Calculated properties

- AlInP2(100) [zincblende (110)]/Ga2AsP(100) [zincblende (110)] heterointerface: hybrid DFT (HSE06) (remark: not checked against measurements) valence offset (film less substrate) -0.38 eV, conduction offset (film less substrate) 0.04 eV
- tetragonal Nb2MoCo in P4/mmm: DFT (r2SCAN) field gradient Vzz (Nb) 2.59 ×10²¹ V/m², field gradient's asymmetry (Nb) 0.16, quadrupole coupling size (Nb) 20.1 MHz, highest NQR line (Nb) 3.34 MHz, field gradient Vzz (Mo) -4.94 ×10²¹ V/m², field gradient's asymmetry (Mo) 0.00
- tetragonal Sr2AgSn in P4/mmm: DFT (r2SCAN) states at Fermi level with spin-orbit coupling 0.44 per eV per atom
- TlV5S8 in Cm: DFT (r2SCAN) mean Bader basin volume (Tl) 26.9 Å³, mean Bader basin volume (V) 9.5 Å³, mean Bader basin volume (S) 22.7 Å³
- SrCdOS in P63mc, at 300 K: DFT (r2SCAN) lattice thermal conductivity (a) 5.0 W/(m K), lattice thermal conductivity (b) 5.0 W/(m K), lattice thermal conductivity (c) 4.1 W/(m K)
- cubic Cu2PtAl in F-43m: DFT (r2SCAN) plasma frequency 8.38 eV, rms Fermi velocity 10.8 ×10⁵ m/s, resistivity times mean free path 7.56 ×10⁻¹⁶ Ω m²
- Pd4AuBi in P4/mmm: DFT (r2SCAN) shear modulus 45 GPa, Young's modulus 123 GPa
- orthorhombic Y4GaN5 in Immm: DFT-PBEsol lowest optical phonon at the zone centre (negative if imaginary) -226.4 cm⁻¹